Calculated properties

compound; functional; remark; result
amorphous Ge15P10Se40Te35; r²SCAN+rVV10; a learned potential made the glass; "specific heat capacity in the harmonic approximation at 100 K 0.196 J/(g K); specific heat capacity in the harmonic approximation at 150 K 0.230 J/(g K); specific heat capacity in the harmonic approximation at 200 K 0.247 J/(g K); specific heat capacity in the harmonic approximation at 250 K 0.256 J/(g K); specific heat capacity in the harmonic approximation at 300 K 0.262 J/(g K); specific heat capacity in the harmonic approximation at 400 K 0.268 J/(g K)"
non-crystalline Si0.78Al0.14B0.08O1.519N0.247; r²SCAN+rVV10; a learned potential made the glass; "specific heat capacity in the harmonic approximation at 500 K 0.987 J/(g K); specific heat capacity in the harmonic approximation at 600 K 1.06 J/(g K)"
non-crystalline Si66.6N33.2H0.2 (at.%, 2.9 g/cc); r²SCAN+rVV10; a learned potential made the glass; "specific heat capacity in the harmonic approximation at 100 K 0.228 J/(g K); specific heat capacity in the harmonic approximation at 150 K 0.386 J/(g K); specific heat capacity in the harmonic approximation at 200 K 0.517 J/(g K); specific heat capacity in the harmonic approximation at 250 K 0.621 J/(g K); specific heat capacity in the harmonic approximation at 300 K 0.703 J/(g K); specific heat capacity in the harmonic approximation at 400 K 0.818 J/(g K)"
non-crystalline Si8Sb59Te28Se5; r²SCAN+rVV10; a learned potential made the glass; "specific heat capacity in the harmonic approximation at 100 K 0.172 J/(g K); specific heat capacity in the harmonic approximation at 150 K 0.193 J/(g K); specific heat capacity in the harmonic approximation at 200 K 0.203 J/(g K); specific heat capacity in the harmonic approximation at 250 K 0.208 J/(g K); specific heat capacity in the harmonic approximation at 300 K 0.211 J/(g K); specific heat capacity in the harmonic approximation at 400 K 0.215 J/(g K)"
non-crystalline Hf0.8Mg0.12Sr0.08O1.643N0.105; r²SCAN+rVV10; a learned potential made the glass; "specific heat capacity in the harmonic approximation at 500 K 0.340 J/(g K); specific heat capacity in the harmonic approximation at 600 K 0.351 J/(g K)"
a-Co65Zr13B22; r²SCAN; a learned potential made the glass; "specific heat capacity in the harmonic approximation at 500 K 0.447 J/(g K); specific heat capacity in the harmonic approximation at 600 K 0.455 J/(g K)"
melt-quenched amorphous 77TiO2–9.8Nb2O5–5.2Ga2O3–8ZrO2 (mol%); r²SCAN+rVV10; a learned potential made the glass; "specific heat capacity in the harmonic approximation at 100 K 0.219 J/(g K); specific heat capacity in the harmonic approximation at 150 K 0.352 J/(g K); specific heat capacity in the harmonic approximation at 200 K 0.457 J/(g K); specific heat capacity in the harmonic approximation at 250 K 0.537 J/(g K); specific heat capacity in the harmonic approximation at 300 K 0.595 J/(g K); specific heat capacity in the harmonic approximation at 400 K 0.672 J/(g K)"
amorphous W76Zr24; r²SCAN; "a learned potential made the glass; some cells are partly ordered"; "specific heat capacity in the harmonic approximation at 100 K 0.111 J/(g K); specific heat capacity in the harmonic approximation at 150 K 0.132 J/(g K); specific heat capacity in the harmonic approximation at 200 K 0.141 J/(g K); specific heat capacity in the harmonic approximation at 250 K 0.146 J/(g K); specific heat capacity in the harmonic approximation at 300 K 0.148 J/(g K); specific heat capacity in the harmonic approximation at 400 K 0.151 J/(g K)"
melt-quenched amorphous 66.3HfO2–28.4TiO2–5.3Ta2O5 (mol%); r²SCAN+rVV10; a learned potential made the glass; "specific heat capacity in the harmonic approximation at 100 K 0.130 J/(g K); specific heat capacity in the harmonic approximation at 150 K 0.197 J/(g K); specific heat capacity in the harmonic approximation at 200 K 0.251 J/(g K); specific heat capacity in the harmonic approximation at 250 K 0.291 J/(g K); specific heat capacity in the harmonic approximation at 300 K 0.321 J/(g K); specific heat capacity in the harmonic approximation at 400 K 0.360 J/(g K)"
non-crystalline (Al2O3)0.292(La2O3)0.246(HfO2)0.462; r²SCAN+rVV10; a learned potential made the glass; "specific heat capacity in the harmonic approximation at 500 K 0.435 J/(g K); specific heat capacity in the harmonic approximation at 600 K 0.450 J/(g K)"